Simulation summary

When trigonal cobalt(II) selenide [P-3m1] is calculated with r2SCAN+rVV10, the unit cell volume is 82.72 Å³ and the number of atoms in the cell is 4. When trigonal PbGaBaH [P3m1] is calculated with DFT (PBE), the unit cell volume is 103.3 Å³ and the number of formula units Z is 1. We ran DFT (PBE) on MgGeO3 [C2/m] and found that its unit cell volume (20 atoms) is 226.1 Å³. We ran SevenNet-l3i5 (machine-learned potential) on GdCu2 [Imma] and found that its unit cell volume (Z = 4) is 220.2 Å³. We ran r2SCAN+D4 on YSc3Hf5Ge8Se24 [Cm] and found that its unit cell volume is 2032 Å³ and its number of atoms in the cell is 82. We ran DFT (PBE) on rhombohedral SnNi₃PbS₂ [R-3m] and found that its unit cell volume (hexagonal axes) is 368.3 Å³ and its number of formula units Z is 3. We ran SCAN+rVV10 on monoclinic Ga₂TeS [C2/m] and found that its unit cell volume (16 atoms) is 428.1 Å³ and its volume per atom is 26.76 Å³. When tetragonal Hg₂Sr₃ [P4/mbm] is calculated with r2SCAN meta-GGA, the unit cell volume (Z = 2) is 363.9 Å³.